First-principles data

Fe15Ni (space group Pm-3m); r2SCAN; C_abs/V of a small sphere in water (400–700 nm): 15 μm²/μm³; C_abs/V of a small sphere in water (700–1350 nm): 5.8 μm²/μm³
Hg3CdS4 (space group I-42m), (101) surface plane, a half-occupied layer of Hg termination above S, Hg, S and Cd, from the bulk band edges; r2SCAN+rVV10; conduction band minimum below the vacuum level: 6.05 eV
CdZnO2 (space group Pna21); HSE06; calculated direct gap Eg^dir: 1.60 eV; calculated Eg (with SOC): 1.58 eV
Y2NiPtBi2 (space group Pm); r2SCAN; density of states at the Fermi level: 0.004 per eV per atom
Nb2WTiC4 (space group R3m), (11-20) surface, 7.7 Å film; PET-OMAD-S (machine-learned potential); surface energy per unit area: 3.19 J m⁻²
C10H10CdI2N10 (space group P-1); r2SCAN+rVV10; enthalpy of formation: -0.08 eV/atom
KPtPaS3 (space group Cmcm); r2SCAN; minimum Pt–S interatomic distance: 2.41 angstrom; minimum Pa–S interatomic distance: 2.70 angstrom; minimum K–S interatomic distance: 3.21 angstrom
Pb5Se4Te (space group R-3m); r2SCAN; wavenumber of the lowest-lying optical phonon at the Brillouin zone centre (negative if imaginary): 21.30 cm^-1
HfNb2Ir (space group F-43m); r2SCAN; DOS at EF with SOC: 0.72 per eV per atom; atomization energy per atom with SOC: 6.74 eV/atom
Rb5KSOTe (space group P4mm); PBEsol; wavenumber of the lowest-lying optical phonon at the Brillouin zone centre (negative if imaginary): 28.74 cm^-1
Cs3RbAu2As2 (space group Pm); r2SCAN+rVV10; formation energy relative to the convex hull: 3 meV/atom; cohesive energy of the solid: 2.72 eV/atom; calculated density: 6.16 g/cm3; formation energy with SOC: -0.605 eV/atom
TiPd12Sn3 (space group P4/mmm); PBEsol; average DOS within approximately ±0.4 eV of the Fermi level: 0.339 states/eV per atom